First-principles data

crystal, symmetry, case, theory, remark, result
La3RhIn3Sn2, P-62m, -, PBEsol + spin-orbit coupling, -, plasma energy 2.4 eV; root mean square Fermi speed 0.43 ×10⁶ m/s; coupling weighted logarithmic mean phonon energy 13 meV; coupling weighted root mean square phonon energy 14 meV; lambda times mean square phonon energy 39 meV²; phonon energy below which half of lambda lies 13 meV
Ta-W-Ni compound Ta₂W₃Ni, "C2, no. 5", P = 8 GPa, HSEsol, -, density of states within about 0.2 eV of the Fermi level 0.698 states/eV per atom
BaGeSiS₄, "P2₁/m, no. 11", "Si-on-Ge antisite (Si_Ge), growth conditions giving the lowest defect formation energy", r²SCAN+rVV10 with HSE06 band edges, further charges may be stable, formation energy with Fermi level in mid gap 1.41 eV
1:2 ordered perovskite Ta₂MgBa₃O₉, -, -, r²SCAN, -, strongest infrared line 212 cm-1; strongest infrared line's intensity 6434 km/mol; total infrared intensity 15901 km/mol; highest polar longitudinal frequency 813 cm-1
barium titanium oxide (Ba₃TiO₅), "I4/mcm, no. 140", "(100) facet, outermost layer Ba, subsurface 2 O, from the bulk band edges", HSE06, -, surface electron affinity -1.53 eV
TiS2, R-3m, holes, HSE06 + spin-orbit coupling, -, Seebeck coefficient at 600 K (doping 1e+18 per cm³) 502 μV/K; Seebeck coefficient at 600 K (doping 1e+19 per cm³) 354 μV/K; Seebeck coefficient at 600 K (doping 1e+20 per cm³) 178 μV/K; Seebeck coefficient at 600 K (doping 1e+21 per cm³) 53 μV/K
Hg2OI, C2/c, -, r²SCAN+rVV10, -, electron mass (at 13° from c) 0.54 m_e; electron mass (along b) 0.56 m_e; electron mass (at 13° from the normal to the bc plane) 0.86 m_e
magnesium zirconium oxide (Mg₂ZrO₄), "C2/m, no. 12", at T = 300 K, r²SCAN, -, cubic forces at classical thermal displacements percent of harmonic 15; four phonon percent of heat carrying phonons scattering 10; tunnelling percent of conductivity 3